Computed values

Au4BiPd4 (I4/mmm) by DFT (r2SCAN) => ρλ along the worst axis 20.4 ×10⁻¹⁶ Ω m²
RbMg4Bi2Sb (P4/mmm) by r2SCAN shifted to the HSE06 gap + SOC => static index of refraction (electronic only) 3.16, clamped-ion dielectric permittivity ε(∞) 9.96, index of refraction at 589 nm 3.95, long-wavelength refractive-index anisotropy 0.027, birefringence at a wavelength of 589 nm 0.145, threshold energy for direct absorption of 1 per micrometer 1.03 eV